DFT results

Pt2AuBi4 [Fd-3m] by r2SCAN+rVV10 => V/N 27.7 Å3/atom
β-lead orthovanadate by r2SCAN => dE_g/dP -27.1 meV/GPa, calculated change in band gap per unit volumetric strain 1.27 eV, calculated aV (lowest direct gap) 1.17 eV, bulk modulus 47.0 GPa
As2TeSe2 [R-3m] by r2SCAN+rVV10 => depth of the monolayer conduction band minimum below the vacuum level 4.75 eV, layer thickness d (between outermost atomic centres) 6.71 Å, layer strain upon isolation from the bulk -0.6 %, interlayer spacing in the crystal 9.49 Å, shortest interlayer contact 3.59 Å
PbHg2ZnTe4 [P-4m2] by HISS+SOC => calculated bandgap 0.67 eV